Computed values

| Compound | Space group | System | Functional | Result |
|---|---|---|---|---|
| Ba2CoAuN | P4/mmm | +0.5% biaxial strain in the (001) plane | r²SCAN | DOS near EF (about ±0.2 eV) 0.452 states/eV per atom; strain energy per atom 0.375 meV atom⁻¹; average in-plane stress (σxx + σyy)/2 (tensile > 0) 0.679 GPa |
| PtP2S6 | C2 | - | r2SCAN+rVV10 | hole effective mass along [010] 1.2 m_e; hole effective mass at 5° from the a* axis 1.4 m_e; effective mass of holes at 5° to the c-axis 4.2 m_e |